Compound & Space group & System & measured & Functional & Result \\
\hline
SmRuGe & Pnma, no. 62 & - & - & r²SCAN & formation energy -0.7 eV/atom \\
Ti$_4$TaCo$_3$ & P4/mmm, no. 123 & uniaxial [110] strain of +1.6%, laterally clamped & - & EAM (force field) & lowest zone-centre optic mode frequency (negative when imaginary) 74.25 cm^-1 \\
Rb$_2$PbPuBr$_8$ & P2/m, no. 10 & - & - & r2SCAN+rVV10 & E above hull 98 meV atom⁻¹; cohesive energy of the solid 3.23 eV/atom; mass per unit volume 4.46 g/cm3; formation enthalpy with spin-orbit coupling -1.525 eV/atom \\
Cr$_2$HfS$_4$ & C2/m, no. 12 & - & - & r²SCAN & magnitude of C$_Q$(Hf) 746 MHz; highest Hf NQR frequency 157 MHz \\
Sr$_2$CuO$_3$ & Immm, no. 71 & Sr 3d5/2 photoelectron line & - & HSE06 & VBM-referenced binding energy (BE) 129.81 eV \\
YNaO$_2$ & C2/m, no. 12 & - & - & HSE06 & calculated bandgap 5.9 eV \\
Fe$_2$Co$_2$Pt$_3$ & Cmmm, no. 65 & - & - & r²SCAN & ε$_2$^inter(3 eV) 16; ε$_2$^inter(5 eV) 6.5 \\
MgHg2Cd2Te5 & I-4m2 & interstitial Rb & - & r2SCAN+rVV10 & effective volume of one added rubidium atom 37.2 Å3; change in total magnetization of the cell upon insertion of one Rb atom 0.00 Bohr magnetons \\
P-6m2 WN(0001) on Fm-3m Au(111) & - & - & - & r2SCAN+rVV10 & W$_{sep}$ 4.40 J m-2; minimum distance across the interface d$_{min}$ 2.81 Å; work function of WN minus that of Au -0.0242 eV \\
Li$_3$PO$_4$ & P$\bar{3}$m1, no. 164 & - & - & rVV10 & lowest zone-centre optic mode frequency (negative when imaginary) 131.6 cm^-1 \\
Ba$_3$Ca$_3$Bi$_2$SbH$_3$ & R32, no. 155 & 4 GPa & - & HSE06 & calculated bandgap 1.0 eV \\
ε-GaSe(0001) on WSe$_2$(0001) & - & - & - & r2SCAN+rVV10 & W$_{sep}$ 0.256 J m-2; minimum distance across the interface d$_{min}$ 3.65 Å; interface dipole potential -0.00576 eV \\
TiCr2Co9 & R3m & - & - & r²SCAN & shear modulus 96.2 GPa; elastic modulus 243 GPa; Poisson's ratio 0.26; mass per unit volume 8.44 g/cm3; bulk modulus under hydrostatic loading 170 GPa; universal anisotropy index A^U 0.36 \\
Ge2AsSe & R-3m & - & - & r²SCAN & mass per unit volume 6.06 g/cm3; decomposition energy ΔE$_d$ (compound minus competing phases) 202 meV atom⁻¹; cohesive energy of the solid 3.25 eV/atom; DOS at E$_F$ 0.53 per eV per atom \\
BaPd4P2 & P42/mnm & - & - & r²SCAN & incompressibility 108 GPa \\
Ba6SbP3 & P21/m & at 300 K & - & r2SCAN+rVV10 & κ$_L$ along a in a single 100 nm grain 0.59 W m-1 K-1; single-grain lattice thermal conductivity κ$_l$ (b axis, 100 nm grain) 1.2 W m-1 K-1; phonon thermal conductivity in the c direction inside one 100 nm grain 0.76 W m-1 K-1 \\
CaZnIn$_2$ & Cmcm, no. 63 & - & - & r²SCAN & real part of the relative permittivity at 633 nm -4.5; ε″(633 nm) 34 \\
Ti$_4$Ir$_2$Si$_3$Ge & Amm2, no. 38 & - & - & MACE-MPA-0 (machine-learned potential) & formation energy -0.8 eV/atom \\
Bi$_2$TeO$_5$(100) deposited on TlCl(100) & - & - & - & r2SCAN+rVV10 with HSE06 band edges & valence band offset E$_v$(Bi$_2$TeO$_5$) − E$_v$(TlCl) -0.91 eV; conduction band offset E$_c$(Bi$_2$TeO$_5$) − E$_c$(TlCl) -0.09 eV \\
Sc$_3$N$_2$ & P$\bar{3}$m1, no. 164 & +0.5% (0001) biaxial strain & - & rSCAN & average DOS within approximately ±0.2 eV of the Fermi level 0.320 states/eV per atom \\
In$_2$Al$_2$PBi$_3$ & R3m, no. 160 & - & - & HSE06 & average DOS within approximately ±0.2 eV of the Fermi level 0.064 states/eV per atom \\
Na2ReN3 & Cmc21 & - & - & r²SCAN & E above hull 26 meV atom⁻¹; cohesive energy of the solid 4.42 eV/atom; mass per unit volume 4.76 g/cm3; formation enthalpy with spin-orbit coupling -0.395 eV/atom \\
AgInSe$_2$ & P3m1, no. 156 & - & AgInSe2 (I-42d): band gap 1.18 eV & PBEsol+D3 & calculated bandgap 0.0 eV \\
Rb3Cl2F & Immm & - & - & r2SCAN+rVV10 & Bader partial charge averaged over Rb sites 0.86 e; Bader partial charge averaged over Cl sites -0.84 e; Bader partial charge averaged over F sites -0.89 e \\